Calculated properties

Co₈Ge (I4/mmm), start: PBEsol / G0W0@PBEsol / electron lifetime at 2 eV (G0W0 on PBEsol) 2.72 fs / hot-electron inelastic scattering length at 2 eV by G0W0 starting from PBEsol 1.8 nm / G0W0/PBEsol hot-hole lifetime at 2 eV 2.1 fs / inelastic mean free path λh for holes at 2 eV from one-shot GW with a PBEsol starting point 0.3 nm / hot-electron inelastic scattering length at 5 eV by G0W0 starting from PBEsol 1.0 nm / ratio of majority-spin to minority-spin electron inelastic mean free paths at 2 eV (G0W0 on PBEsol) 8.1